With DFT-r2SCAN, we obtain for trigonal Ag2SrSe2 [P-3m1] a unit cell volume (Z = 1) of 124.3 Å³ and a volume per atom of 24.86 Å³.
With MACE-MPA-0+D3(BJ) (machine-learned potential), we obtain for rhombohedral AlScO3 [R-3c] a unit cell volume (hexagonal axes, 30 atoms) of 282.9 Å³ and a volume per atom of 9.431 Å³.
Calculations on trigonal Sn2GeS3Se3 [P3m1] with DFT (LDA) yield a unit cell volume (Z = 1) of 201.2 Å³.
With revPBE+D3(BJ), we obtain for tetragonal SrFCl [P4/nmm] a unit cell volume of 121.5 Å³ and a number of formula units Z of 2.